Calculated properties

According to derived from AMSET without the carriers' screening of phonons (r²SCAN's bands fitted to HSE06's, with spin-orbit coupling), and from the phonons' Boltzmann equation (r²SCAN+rVV10), Sc2TeSe2 (Immm) has a peak dimensionless figure of merit for electron carriers at 300 K with the calculated phonon thermal conductivity κ_ph of 0.05.